DFT results

According to r²SCAN, orthorhombic La2CoGa in Cmcm, no. 63 has a hyperbolic bandwidth of 0.00 eV and a ⟨ε2^inter⟩ (800–2500 nm) of 50. According to r²SCAN, orthorhombic Sc6Ir2Ga in Immm, no. 71 has a hyperbolic bandwidth of 0.00 eV and a ⟨ε2^inter⟩ (800–2500 nm) of 39. At the r²SCAN level, orthorhombic LaYPdGa in Amm2, no. 38 shows a hyperbolic bandwidth of 0.00 eV and a ⟨ε2^inter⟩ (800–2500 nm) of 38. According to r2SCAN+rVV10, Sn3S in Pmm2 has a hyperbolic bandwidth of 0.00 eV and a ⟨ε2^inter⟩ (800–2500 nm) of 30. At the r²SCAN level, orthorhombic Ca2Ga3Ge in Pmm2, no. 25 shows a hyperbolic bandwidth of 0.00 eV and a ⟨ε2^inter⟩ (800–2500 nm) of 8.1. According to r²SCAN, orthorhombic Ba4Cu3Ga in Pmm2, no. 25 has a hyperbolic bandwidth of 0.00 eV and a ⟨ε2^inter⟩ (800–2500 nm) of 24. According to r²SCAN, monoclinic Pt2AuZn6 in C2/m, no. 12 has a hyperbolic bandwidth of 0.00 eV and a ⟨ε2^inter⟩ (800–2500 nm) of 43. At the r²SCAN level, tetragonal La2IrInC in P4/mmm, no. 123 shows a hyperbolic bandwidth of 0.00 eV and a ⟨ε2^inter⟩ (800–2500 nm) of 29.